DFT results

r2SCAN predicts that orthorhombic V₆Cr₅Al [Immm] has a magnetic moment of 1.08 μB/formula unit.

r2SCAN predicts that orthorhombic In₂Ga₂Si₃O₁₀ [Fdd2] has a magnetic moment of 0.00 μB per formula unit.

r2SCAN+rVV10 gives SnP2O4F5 [P4/nnc] a magnetic moment per formula unit of 0.00 μB.

r2SCAN gives orthorhombic HfBi₂ [Pnnm] a total magnetic moment per formula unit of 0.00 μB.

PBE gives orthorhombic TmIr₂B₂ [Fddd] (remark: 4f moments left out) a total spin moment per formula unit of 0.00 μB.

r2SCAN+rVV10 gives β-PbO [Pbcm] a net magnetic moment of 0.00 μB/formula unit.

r2SCAN predicts that hexagonal Ba₅Zn₅In [P-6m2] has a magnetic moment of 0.00 μB/formula unit.

r2SCAN gives cubic Tb₄RhIn [F-43m] (remark: 4f moments left out) a magnetic moment of 0.00 μB/formula unit.

r2SCAN+U predicts that monoclinic Ac₂MnSnO₆ [C2/m] has a magnetic moment of 0.00 μB per formula unit.

r2SCAN0 gives rhombohedral RbClO₃ [R3m] a magnetic moment of 0.00 μB/formula unit.

HSE06 predicts that orthorhombic Tl₃Y₅O₁₂ [Pba2] has a net magnetisation of 0.00 μB per formula unit.

r2SCAN gives tetragonal TiAgCo₂ [P4/mmm] (remark: doubtful; another spin order may be lower) a net magnetisation of 0.94 μB per formula unit.

r2SCAN+U gives monoclinic CaLaMnTaO₆ [P2₁] a total magnetic moment of 0.00 μB per formula unit.

r2SCAN+rVV10 predicts that orthorhombic GaAlTe₂ [Cmc2₁] has a total spin moment of 0.00 μB/formula unit.

r2SCANh gives BaBeGe2S6 [P1] a net moment of 0.00 μB/formula unit.

r2SCAN gives orthorhombic Zr₃Re₁₀N₂₀ [Pnnm] a net magnetic moment of 0.00 μB/formula unit.

r2SCAN+U predicts that monoclinic K₂MgPuCl₆ [P2₁/c] has a magnetic moment of 6.0 μB/formula unit.

LDA predicts that RbTiBr3 [P63/mmc] (remark: other calculations of this phase find no net moment) has a magnetic moment of 1.21 μB per formula unit.

PBE predicts that orthorhombic Cs₂Cd₃Te₄ [Ibam] has a total magnetization per formula unit of 0.00 μB.

r2SCAN gives monoclinic NaLiUSe₃ [C2/m] a magnetic moment of 2.00 μB/formula unit.

PBE predicts that hexagonal V₁₂S₇ [P-6] has a total spin moment of 0.00 μB per formula unit.

r2SCAN gives α-Li₂IrO₃ [C2/m] a total magnetic moment of 0.00 μB/formula unit.

PBE predicts that rhombohedral MgZr₃Cu₄ [R-3m] has a total spin moment of 0.00 μB per formula unit.

WC gives CuAu-type NiPt a magnetic moment of 1.00 μB/formula unit.